Calculated properties

Ca3Ir2Sn2 (space group Pbcm) by Meep, on r2SCAN+rVV10 -> wire-grid polarizer extinction ratio at 248 nm 20.3 dB, wire grid polarizer transmission (248 nm) 43 %
Mn6Si2B (space group P-62m) by Meep, on r2SCAN -> wire-grid polarizer extinction ratio at 248 nm 29.6 dB, wire grid polarizer transmission (248 nm) 44 %
Mg1 N3 Nb2 (space group P63/mcm, no. 193) by Meep, on r2SCAN -> wire-grid polarizer extinction ratio at 248 nm 51.6 dB, wire grid polarizer transmission (248 nm) 41 %
1T-HfTe2 (space group P-3m1), gap: HSE06, wavelength: 248, period: 100, width: 30, height: 225 by Meep, on r2SCAN+D4 -> wire-grid polarizer extinction ratio at 248 nm 61.1 dB, wire grid polarizer transmission (248 nm) 28 %
C2 N2 Sc3 Ta1 (space group R-3m, no. 166), gap: HSE06, wavelength: 248, period: 100, width: 30, height: 150 by an index that was given by hand (remark: a lower bound, with an index that was given by hand) -> wire-grid polarizer extinction ratio at 248 nm 66.1 dB